NdB12 (Fm-3m, cubic) by GGA-PBE (remark: 4f moments left out) → net magnetic moment 0.00 μB/formula unit